Simulation summary

Pd$_2$Cu$_8$Zn in P$\bar{1}$, #2 by r²SCAN => resistivity times mean free path along worst axis 9.66 ×10⁻¹⁶ Ω m²
Pd$_7$Cu in Fm$\bar{3}$m, #225 by r²SCAN => states at the Fermi level per eV per atom of its element (Pd 4d) 1.24, states at the Fermi level per eV per atom of its element (Cu 3d) 0.29
HfTa$_5$N$_6$ in P$\bar{6}$m2, #187 by HISS => theoretical band gap 0.00 eV
rhombohedral Y$_2$C(0001) deposited on cubic Co(111) by r²SCAN+rVV10 => work of separation 3.49 J/m², shortest distance across 2.68 Å, contact potential -1.32 eV
AgNSr3 in Pm-3m by r²SCAN+rVV10 => volume 28.0 Å³/atom
Ti3GeN2 in P63/mmc by sX-LDA => theoretical band gap 0.00 eV
Er$_4$Ir$_7$Ge$_6$ in Im$\bar{3}$m, #229 by r²SCAN => unscreened plasma energy of free electrons 2.58 eV, lowest plasmon 17.78 eV, sunlight absorbed by an opaque piece 54 %, daylight through a 10 nm film 19 %, mean interband ε2 from 800 to 2500 nm 11
MgVCo$_2$ in P4/mmm, #123 by r²SCAN => plasma frequency 3.17 eV, rms Fermi velocity 3.57 ×10⁵ m/s, resistivity times mean free path 18.5 ×10⁻¹⁶ Ω m², lowest plasma frequency 1.50 eV, highest plasma frequency 3.74 eV, resistivity times mean free path along best axis 13.5 ×10⁻¹⁶ Ω m²
C$_{11}$H$_{19}$Cl$_2$FeN$_2$PS in P$\bar{1}$, #2 by r²SCAN+rVV10 => net moment 0.11 μB/atom
W$_4$Re$_2$C$_5$ in R3m, #160 by r²SCAN => density 16.40 g/cm³, energy above competing phases 58 meV/atom, cohesive energy 7.82 eV/atom, states at Fermi level 0.27 per eV per atom
Sr$_2$ZnGaN in P2$_1$/m, #11 by r²SCAN => mean Bader basin volume (Sr) 20.4 Å³, mean Bader basin volume (Zn) 22.2 Å³, mean Bader basin volume (Ga) 37.4 Å³, mean Bader basin volume (N) 19.0 Å³
SrPtCu$_2$ in Pmmn, #59 by r²SCAN => absorption of a small sphere in water (400 to 700 nm) 21 μm²/μm³, absorption of a small sphere in water (700 to 1350 nm) 5.9 μm²/μm³
SrSO$_4$ in P2$_1$/c, #14, at 300 K by r²SCAN => median speed (heat carriers) 2.5 km/s, median lifetime (heat carriers) 3.2 ps
CoNi$_3$Be$_4$ in Cmmm, #65, double counting: fixed, bands: r2scan, kelvin: 600 by r²SCAN+DMFT at 600 K with a fixed double counting, paramagnetic => paramagnet's gap by DMFT 0.0 eV, mass enhancement by DMFT 1.21, electronic heat capacity coefficient γ by DMFT, per formula unit 3.5 mJ/(mol K²), paramagnet's largest lasting local moment along one axis by DMFT 0.06 μB, largest instantaneous local moment along one axis by DMFT 1.24 μB
RbBS$_3$ in P2$_1$/c, #14, H$_{i}$ by DD-RSH-CAM => transition level above valence band (+1/-1) 1.97 eV, transition level below conduction band (+1/-1) 2.70 eV
cubic Sc$_2$O$_3$, Mg$_{Sc}$, site 24d at 0.29 0 0.25 by DD-RSH-CAM (remark: further charges may be stable) => transition level above valence band (+1/-1) 1.92 eV, transition level below conduction band (+1/-1) 5.36 eV